Calculated properties

* Ta5Nb4Fe (110) surface (space group P4/mmm), top layer Ta5Nb4Fe, then Ta5Nb4Fe: DFT (r2SCAN) Nb surface-atom displacement along the outward normal, referenced to the slab center -0.01 angstrom, Fe surface-atom displacement along the outward normal, referenced to the slab center -0.29 angstrom
* CeNi5 (space group P6/mmm): DFT (r2SCAN) first-neighbor distance r(Ni–Ni) 2.42 angstrom, shortest Ce–Ni bond length 2.80 angstrom